DFT results

| Formula | Symmetry | Theory | Remark | Result |
|---|---|---|---|---|
| β-MgMoO4 | C2/m | PBEsol | - | volume of the unit cell 644.6 Å³; number of atoms in the cell 48 |
| NaYF4 | I41/amd | PBE | - | conventional cell volume (24 atoms) 326.4 Å³; volume per atom 13.60 Å³ |
| orthorhombic Ag1 Ca1 Sb1 | Pnma, orthorhombic | LDA | - | unit cell volume (Z = 4) 277.2 Å³; volume per atom 23.10 Å³ |
| Tl2BaSn2Te4 | C2/m | PBEsol | - | cell volume V (Z = 2) 620.9 Å³; volume per atom 34.49 Å³ |
| rhombohedral Al1 C1 Mn2 | R$\bar{3}$m, rhombohedral | PBEsol | - | conventional cell volume (hexagonal axes, 12 atoms) 128.0 Å³ |
| tetragonal Ba3 Hf1 O9 Sn2 | P4/mmm, tetragonal | MACE-MPA-0 (machine-learned potential) | - | unit cell volume (15 atoms) 220.7 Å³ |
| trigonal Ag1 Cs1 F6 Pb1 | P312, trigonal | r2SCAN | - | volume of the unit cell (Z = 1) 202.8 Å³ |
| Ra2LaPaO6 | C2/m | r2SCAN | - | unit cell volume 370.0 Å³; number of atoms in the cell 20; volume per atom 18.50 Å³ |
| triclinic O22 Te8 Zr3 | P$\bar{1}$, triclinic | r2SCAN | - | unit cell volume (Z = 1) 535.6 Å³; volume per atom 16.23 Å³ |
| rhombohedral Na1 S2 Sn1 | R$\bar{3}$m, rhombohedral | r²SCAN+rVV10 | - | unit-cell volume (hexagonal axes) 259.4 Å³; number of atoms in the cell 12 |
| PdCuAu3 | Cm | EAM (force field) | - | unit-cell volume 155.4 Å³; number of formula units Z 2 |
| AlNbO4 | P2/c | HSE06 | - | unit-cell volume (Z = 2) 119.6 Å³ |
| hexagonal C3 Mo1 Si2 | P6$_3$mc, hexagonal | HSE12+SOC | - | volume of the unit cell 132.2 Å³; number of atoms in the cell 12; volume per atom 11.01 Å³ |
| CdI2-type tin diselenide | - | PET-OMat-S+D3(BJ) (machine-learned potential) | - | unit-cell volume 77.16 Å³; number of formula units Z 1 |
| L12 FeCu3 | Pm-3m | WC | not the ground state | volume of the conventional unit cell 45.89 Å³; number of formula units Z 1 |
| cubic Au2 Nb1 Zn1 | Fm$\bar{3}$m, cubic | MACE-MPA-0 (machine-learned potential) | - | unit cell volume (16 atoms) 277.6 Å³ |
| orthorhombic Ca1 In2 Ni1 | Cmcm, orthorhombic | HSE03 | - | unit cell volume 343.9 Å³; number of atoms in the cell 16 |
| tetragonal In2 Li1 Sb1 Te2 | I$\bar{4}$m2, tetragonal | r²SCAN+rVV10 | - | cell volume (12 atoms) 399.1 Å³ |
| WAg | Cmmm | EAM (force field) | - | volume of the unit cell 68.08 Å³; number of atoms in the cell 4 |
| tetragonal Cd2 Mg1 S4 Zn1 | P$\bar{4}$2m, tetragonal | PBEsol | - | volume of the unit cell (8 atoms) 181.8 Å³ |
| hexagonal Ga1 N1 Nb2 | P6$_3$/mmc, hexagonal | r2SCAN | - | unit cell volume (Z = 2) 110.6 Å³ |
| Cs2PtH6 | Fm-3m | PBEsol | - | volume of the unit cell 690.6 Å³; number of atoms in the cell 36 |
| Sc5Ag4Sn | P4/mmm | PBEsol | - | unit cell volume (Z = 1) 198.6 Å³; volume per atom 19.86 Å³ |
| monoclinic Ag2 Ge1 Se4 Y1 | Cm, monoclinic | r2SCAN | - | unit cell volume 367.7 Å³; number of atoms in the cell 16 |